First-principles data

At the r²SCAN+rVV10 level, MnTl2SiPo4 [I-42m] shows an electron effective mass of 0.32 electron masses.
According to r²SCAN+U, Li<sub>4</sub>NiTiO<sub>6</sub> [C2, no. 5] has an electron effective mass of 3.60 electron masses.
At the DFT (PBEsol) level, GaVO<sub>4</sub> [Cmcm, no. 63] shows an electron effective mass of 2.89 electron masses.
According to HSE06 + spin-orbit coupling, Ag<sub>2</sub>CdSnTe<sub>2</sub>Se<sub>2</sub> [Fmm2, no. 42] has an electron effective mass of 0.09 electron masses.
According to r2SCAN meta-GGA, SrCaGaGeN [P21/m] has an electron effective mass of 0.62 electron masses.
At the r²SCAN+rVV10 level, BaYbI4 [P2/m] shows an electron effective mass of 0.57 electron masses.
According to DFT (PBEsol), Ag<sub>2</sub>ZnSiS<sub>3</sub>Se [Cm, no. 8] has an electron effective mass of 0.17 electron masses.
At the r2SCAN meta-GGA level, KTlZnF<sub>6</sub> [P-31c, no. 163] shows an electron effective mass of 0.88 electron masses.
According to DFT-LDA, GaBN<sub>2</sub> [C2/m, no. 12] has an electron effective mass of 0.49 electron masses.
According to MS-PBEl, HfNb2WO10 [P4] (at 10 GPa) has an electron effective mass of 1.67 electron masses.
According to r²SCAN+D3(BJ), C<sub>8</sub>H<sub>6</sub>N<sub>2</sub>O<sub>2</sub>S<sub>4</sub> [P-1, no. 2] has an electron effective mass of 0.99 electron masses.
According to TASK, NaAsSe<sub>2</sub> [R3m, no. 160] has an electron effective mass of 0.20 electron masses.
At the r2SCAN meta-GGA level, Rb2PmTbO4 [P2/m] shows an electron effective mass of 0.62 electron masses.
According to r2SCAN meta-GGA, Li<sub>10</sub>Zn<sub>4</sub>O<sub>9</sub> [P4<sub>2</sub>/nmc, no. 137] has an electron effective mass of 0.55 electron masses.
At the r²SCAN+rVV10 level, K2SnI2Cl2 [C2/m] shows an electron effective mass of 0.59 electron masses.
According to LAK, Sn2SeO5 [P-421c] has an electron effective mass of 1.14 electron masses.